DFT results

monoclinic Cs4BrClF2 (P2/m) / r²SCAN+rVV10 / density of states effective mass for electrons: 0.41 m_e / CB effective density of states at room temperature: 6.6e+18 per cm³ / energy difference between the first and second conduction bands: 0.13 eV / m_h*: 4.5 m_e / m_h* (DOS): 7.4 m_e / effective density of states in the valence band at room temperature: 5.1e+20 per cm³
monoclinic RbLiTiS3 (C2/c) / r2SCAN / density of states effective mass for electrons: 2.0 m_e / CB effective density of states at room temperature: 7e+19 per cm³ / energy difference between the first and second conduction bands: 0.57 eV / m_h*: 0.95 m_e / m_h* (DOS): 1.7 m_e / effective density of states in the valence band at room temperature: 5.7e+19 per cm³
monoclinic cesium pentaborate (P21/c) / r2SCAN / density of states effective mass for electrons: 0.55 m_e / CB effective density of states at room temperature: 1e+19 per cm³ / energy difference between the first and second conduction bands: 0.47 eV / m_h*: 8.5 m_e / m_h* (DOS): 10 m_e / effective density of states in the valence band at room temperature: 8.2e+20 per cm³
triclinic Mn3Fe2Sn(PO4)6 (P1) / r²SCAN+U / density of states effective mass for electrons: 2.5 m_e / CB effective density of states at room temperature: 1e+20 per cm³ / energy offset of the next same-spin conduction band: 0.18 eV / energy offset to the CBM of the other spin channel: 0.56 eV / m_h* (DOS): 17 m_e / effective density of states in the valence band at room temperature: 1.8e+21 per cm³
trigonal Rb3V5O14 (P31m) / r2SCAN / density of states effective mass for electrons: 6.2 m_e / CB effective density of states at room temperature: 3.9e+20 per cm³ / energy difference between the first and second conduction bands: 0.00 eV / m_h*: 3.8 m_e / m_h* (DOS): 11 m_e / effective density of states in the valence band at room temperature: 9.2e+20 per cm³
monoclinic CsRb2KI4 (P2/m) / r²SCAN+rVV10 / density of states effective mass for electrons: 0.35 m_e / CB effective density of states at room temperature: 5.1e+18 per cm³ / energy difference between the first and second conduction bands: 0.50 eV / m_h*: 2.5 m_e / m_h* (DOS): 4.4 m_e / effective density of states in the valence band at room temperature: 2.3e+20 per cm³
tetragonal BiFe(AsO4)2 (I-4m2) / r²SCAN+U / density of states effective mass for electrons: 13 m_e / CB effective density of states at room temperature: 1.2e+21 per cm³ / energy offset of the next same-spin conduction band: 0.00 eV / m_h*: 0.68 m_e / m_h* (DOS): 1.7 m_e / effective density of states in the valence band at room temperature: 5.4e+19 per cm³
monoclinic ThV2O6 (C2/m) / r²SCAN+U / density of states effective mass for electrons: 6.2 m_e / CB effective density of states at room temperature: 3.8e+20 per cm³ / energy offset of the next same-spin conduction band: 0.05 eV / energy offset to the CBM of the other spin channel: 0.75 eV / m_h*: 2.5 m_e / m_h* (DOS): 1.4 m_e